[r2SCAN meta-GGA] Ag2Cu5Pd2 (C2/m, #12): real relative permittivity (n² − k²) at 633 nm = -9.5, ε″(633 nm) = 13
[r2SCAN meta-GGA] Rh6Th2B (Fm-3m, #225): real relative permittivity (n² − k²) at 633 nm = 6.1, ε″(633 nm) = 17
[r2SCAN meta-GGA] C14 Laves phase TiFe2 (P63/mmc): real relative permittivity (n² − k²) at 633 nm = -3.0, ε″(633 nm) = 34
[r2SCAN meta-GGA] Pt2Ge3 (R-3c, #167): real relative permittivity (n² − k²) at 633 nm = 0.22, ε″(633 nm) = 21